Computed values

* Li₆MgMoO₆F₂ [Immm]: r²SCAN magnetization M 0.00 μB per atom
* tetragonal PtS, pressurized to 4 GPa: r²SCAN length of lattice vector a 3.449 Å, length of lattice vector c 6.108 Å, D_calc 10.38 g/cm3, average nearest-neighbor distance 2.303 Å, minimum first-shell distance around Pt 2.303 Å, distance from Pt to its farthest first-shell neighbor 2.303 Å [expt.: PtS (P42/mmc) at ambient pressure: density 10.25 g/cm³; PtS (cooperite, P42/mmc) at ambient pressure: a = 3.47, c = 6.11 Å (298 K, X-ray diffraction)]
* CsCaGeSe₃ [P-31m]: GGA-PBE V/N 34.0 Å³ per atom
* Nb6Ni7Ga6 [P3m1]: GGA-PBE E_f -0.35 eV per atom
* Rb₃As [P6₃/mmc], Si-for-As substitution, substitution level 1/6: SCAN (remark: doubtful) electronic DOS in a window of about ±0.4 eV centered on the Fermi energy 0.289 states/eV per atom
* SrLa₃GeSe₃ [Pm-3m]: r²SCAN calculated band gap 0.00 eV
* diamond (C), +1.6% strain along [001], no Poisson relaxation: MEAM (force field) lowest optical phonon frequency at Γ (imaginary shown as negative) 692.1 cm⁻¹
* Lu₂Cr₂O₇ [I4₁/a], double counting: following, kelvin: 300: PBEsol+DMFT at 300 K, paramagnetic charge gap of the paramagnetic DMFT solution 0.0 eV, maximum single-axis long-lived local moment of the paramagnetic phase from DMFT 2.0 Bohr magnetons, maximum instantaneous local moment along a single axis (DMFT) 2.35 Bohr magnetons